DFT results

inverse trirutile MoCr2O6 by HSE06, on the structure from r²SCAN+U, of the electrons alone, at long wavelengths => HSE06 refractive index 2.550, optical birefringence from the HSE06 hybrid functional 0.156
Bi2Ba5O2 [#123] by HSE06, on the structure from r²SCAN, of the electrons alone, at long wavelengths => HSE06 refractive index 2.823, optical birefringence from the HSE06 hybrid functional 0.239